First-principles data

Am2Zr2O7 (space group Fd-3m) / r²SCAN shifted to the HSE06 gap / refractive index at long wavelengths 2.09 / electronic permittivity 4.37 / refractive index at 589 nm 2.16 / Abbe number 17 / onset of direct absorption at 1 per μm 3.15 eV / calculated onset above band gap 0.20 eV
C24H22N4O6 (space group P-1) / r²SCAN+rVV10 shifted to the HSE06 gap / refractive index at long wavelengths 1.91 / electronic permittivity 3.64 / refractive index at 589 nm 2.04 / birefringence at long wavelengths 0.659 / birefringence at 589 nm 0.885 / onset of direct absorption at 1 per μm 2.76 eV
Ir₂LaO₆ (space group P3̄1m, no. 162) / r²SCAN shifted to the HSE06 gap / refractive index at long wavelengths 3.80 / electronic permittivity 14.4 / birefringence at long wavelengths 1.407 / birefringence at 589 nm 1.271 / onset of direct absorption at 1 per μm 0.87 eV
FeLiGe₂O₆ (space group C2/c, no. 15) / r²SCAN+U shifted to the HSE06 gap / refractive index at long wavelengths 1.85 / electronic permittivity 3.41 / refractive index at 589 nm 1.89 / birefringence at long wavelengths 0.066 / birefringence at 589 nm 0.079 / Abbe number 28
MgSr₂As₂ (space group Cmc2₁, no. 36) / r²SCAN+rVV10 shifted to the HSE06 gap / refractive index at long wavelengths 2.76 / electronic permittivity 7.59 / refractive index at 589 nm 3.28 / birefringence at long wavelengths 0.027 / birefringence at 589 nm 0.139 / onset of direct absorption at 1 per μm 1.99 eV
Al₂TeO₆ (space group P4₂/mnm, no. 136) / r²SCAN shifted to the HSE06 gap / refractive index at long wavelengths 1.84 / electronic permittivity 3.38 / refractive index at 589 nm 1.86 / birefringence at long wavelengths 0.078 / birefringence at 589 nm 0.078 / Abbe number 53
BiRuSb (space group P2₁/c, no. 14) / r²SCAN shifted to the HSE06 gap / refractive index at long wavelengths 4.96 / electronic permittivity 24.6 / refractive index at 589 nm 5.16 / birefringence at long wavelengths 1.271 / birefringence at 589 nm 0.848 / onset of direct absorption at 1 per μm 0.80 eV
FeO₅S (space group C2/c, no. 15) / r²SCAN+U shifted to the HSE06 gap / refractive index at long wavelengths 2.34 / electronic permittivity 5.49 / refractive index at 589 nm 2.92 / birefringence at long wavelengths 0.918 / birefringence at 589 nm 1.645 / onset of direct absorption at 1 per μm 1.90 eV
Ca₂Al₃O₈H₃ (space group Cmce, no. 64) / r²SCAN shifted to the HSE06 gap / refractive index at long wavelengths 1.61 / electronic permittivity 2.60 / refractive index at 589 nm 1.63 / birefringence at long wavelengths 0.005 / birefringence at 589 nm 0.005 / Abbe number 65; vs observed: Ca2Al3O8H3 (orthorhombic): refractive index = 1.627 (at 589 nm, mean index); Ca2Al3O8H3 (phase not stated): size of the birefringence = 0.005 (biaxial, nZ - nX)
Y2CuFeO6 (space group P21/c) / r²SCAN+U shifted to the HSE06 gap / refractive index at long wavelengths 2.70 / electronic permittivity 7.31 / refractive index at 589 nm 3.85 / birefringence at long wavelengths 0.121 / birefringence at 589 nm 1.137 / onset of direct absorption at 1 per μm 1.87 eV
Na₃PoF (space group Pm3̄m, no. 221) / r²SCAN shifted to the HSE06 gap + spin-orbit coupling / refractive index at long wavelengths 2.17 / electronic permittivity 4.69 / refractive index at 589 nm 2.45 / onset of direct absorption at 1 per μm 1.96 eV / calculated onset above band gap 0.19 eV / onset of direct absorption at 10 per μm 2.99 eV
Ag₂BaSeS (space group I4cm, no. 108) / r²SCAN+rVV10 shifted to the HSE06 gap / refractive index at long wavelengths 2.48 / electronic permittivity 6.17 / refractive index at 589 nm 2.74 / birefringence at long wavelengths 0.102 / birefringence at 589 nm 0.134 / onset of direct absorption at 1 per μm 1.77 eV
Ti₃ZrSr₄O₁₂ (space group Pmmm, no. 47) / r²SCAN shifted to the HSE06 gap / refractive index at long wavelengths 2.15 / electronic permittivity 4.64 / refractive index at 589 nm 2.23 / birefringence at long wavelengths 0.005 / birefringence at 589 nm 0.003 / Abbe number 21
LiRb₂BrF₆ (space group Pmmn, no. 59) / r²SCAN shifted to the HSE06 gap / refractive index at long wavelengths 1.57 / electronic permittivity 2.46 / refractive index at 589 nm 1.59 / birefringence at long wavelengths 0.227 / birefringence at 589 nm 0.245 / Abbe number 42
CrCmO₄Cl (space group C2/m, no. 12) / r²SCAN shifted to the HSE06 gap / refractive index at long wavelengths 2.15 / electronic permittivity 4.61 / refractive index at 589 nm 2.27 / birefringence at long wavelengths 0.159 / birefringence at 589 nm 0.184 / Abbe number 10
ζ-V2O5 (space group C2/m) / r²SCAN shifted to the HSE06 gap / refractive index at long wavelengths 2.27 / electronic permittivity 5.14 / refractive index at 589 nm 2.39 / birefringence at long wavelengths 0.109 / birefringence at 589 nm 0.113 / Abbe number 13; vs observed: V2O5 (Pmmn): refractive index = 2.42, electronic permittivity = 4
Rb4CePm3S8 (space group R-3m) / r²SCAN+rVV10 shifted to the HSE06 gap / refractive index at long wavelengths 2.00 / electronic permittivity 4.00 / refractive index at 589 nm 2.05 / birefringence at long wavelengths 0.083 / birefringence at 589 nm 0.095 / Abbe number 26
KTi2F7 (space group P2/m) / r²SCAN+U shifted to the HSE06 gap / refractive index at long wavelengths 1.54 / electronic permittivity 2.36 / refractive index at 589 nm 1.55 / birefringence at long wavelengths 0.044 / birefringence at 589 nm 0.047 / Abbe number 39
TaSrO₂N (space group Ama2, no. 40) / r²SCAN shifted to the HSE06 gap / refractive index at long wavelengths 2.44 / electronic permittivity 5.95 / refractive index at 589 nm 2.66 / birefringence at long wavelengths 0.327 / birefringence at 589 nm 0.568 / onset of direct absorption at 1 per μm 2.31 eV
AlCd₂AgS₄ (space group I4̄2m, no. 121) / r²SCAN shifted to the HSE06 gap / refractive index at long wavelengths 2.27 / electronic permittivity 5.13 / refractive index at 589 nm 2.39 / birefringence at long wavelengths 0.027 / birefringence at 589 nm 0.018 / onset of direct absorption at 1 per μm 2.61 eV
Cr₂MgF₁₂ (space group P1̄, no. 2) / r²SCAN+U+rVV10 shifted to the HSE06 gap / refractive index at long wavelengths 1.77 / electronic permittivity 3.14 / refractive index at 589 nm 1.84 / birefringence at long wavelengths 0.052 / birefringence at 589 nm 0.051 / Abbe number 11
Pd2P2O7 (space group C2/m) / r²SCAN shifted to the HSE06 gap / refractive index at long wavelengths 1.93 / electronic permittivity 3.73 / refractive index at 589 nm 2.01 / birefringence at long wavelengths 0.350 / birefringence at 589 nm 0.422 / Abbe number 13
Rb2Th(SH)2S2 (space group C2/m) / r²SCAN+rVV10 shifted to the HSE06 gap / refractive index at long wavelengths 2.00 / electronic permittivity 3.99 / refractive index at 589 nm 2.07 / birefringence at long wavelengths 0.134 / birefringence at 589 nm 0.172 / Abbe number 17
IrZnBaO₅ (space group C2/c, no. 15) / r²SCAN shifted to the HSE06 gap / refractive index at long wavelengths 2.79 / electronic permittivity 7.77 / refractive index at 589 nm 4.13 / birefringence at long wavelengths 0.243 / birefringence at 589 nm 1.656 / onset of direct absorption at 1 per μm 1.71 eV
ZnPb₂TeO₆ (space group C2/m, no. 12) / r²SCAN shifted to the HSE06 gap / refractive index at long wavelengths 2.25 / electronic permittivity 5.07 / refractive index at 589 nm 2.32 / birefringence at long wavelengths 0.013 / birefringence at 589 nm 0.016 / Abbe number 26
C₁₂H₈N₂O₉P₂VZn₂ (space group P1̄, no. 2) / r²SCAN+rVV10 shifted to the HSE06 gap / refractive index at long wavelengths 1.77 / electronic permittivity 3.15 / refractive index at 589 nm 1.81 / birefringence at long wavelengths 0.349 / birefringence at 589 nm 0.391 / Abbe number 29
Rh2O3(II)-type Fe₂O₃ / r²SCAN+U shifted to the HSE06 gap / refractive index at long wavelengths 2.42 / electronic permittivity 5.86 / refractive index at 589 nm 2.59 / birefringence at long wavelengths 0.110 / birefringence at 589 nm 0.146 / Abbe number 10; vs observed: Fe2O3 (hematite, R-3c): refractive index = 3.22 (at 589 nm), size of the birefringence = 0.28 (at 589 nm, uniaxial negative); Fe2O3 (α, R-3c): electronic permittivity = 6.7 (along c, 298 K, infrared-active phonon modes)
CoBO3 (space group R-3c) / r²SCAN+U shifted to the HSE06 gap / refractive index at long wavelengths 2.21 / electronic permittivity 4.88 / refractive index at 589 nm 2.29 / birefringence at long wavelengths 0.109 / birefringence at 589 nm 0.117 / Abbe number 18
K2CaSnBr6 (space group R3) / r²SCAN+rVV10 shifted to the HSE06 gap / refractive index at long wavelengths 1.87 / electronic permittivity 3.49 / refractive index at 589 nm 1.94 / birefringence at long wavelengths 0.019 / birefringence at 589 nm 0.019 / Abbe number 17
NiSrF₅ (space group C2/c, no. 15) / r²SCAN+U shifted to the HSE06 gap / refractive index at long wavelengths 1.53 / electronic permittivity 2.36 / refractive index at 589 nm 1.56 / birefringence at long wavelengths 0.099 / birefringence at 589 nm 0.107 / Abbe number 30
ZrSrF₆ (space group R3̄m, no. 166) / r²SCAN shifted to the HSE06 gap / refractive index at long wavelengths 1.52 / electronic permittivity 2.31 / refractive index at 589 nm 1.53 / birefringence at long wavelengths 0.029 / birefringence at 589 nm 0.030 / Abbe number 84
AlSr₂SiP (space group P2₁/m, no. 11) / r²SCAN+rVV10 shifted to the HSE06 gap / refractive index at long wavelengths 3.35 / electronic permittivity 11.2 / refractive index at 589 nm 3.39 / birefringence at long wavelengths 0.585 / birefringence at 589 nm 0.783 / onset of direct absorption at 1 per μm 1.27 eV